Task: estimate the r2SCAN meta-GGA result for monoclinic Sr2Bi2O5 (P21/c).
Answer: electron DOS mass m_de 1.1 mₑ, electron effective density of states (Nc) at 300 K 2.9e+19 cm⁻³, energy of the next conduction band above the lowest one 0.81 eV, m_h* 1.3 mₑ, valence-band density-of-states effective mass 1.3 mₑ and effective density of states at the valence band edge at 300 K 3.6e+19 cm⁻³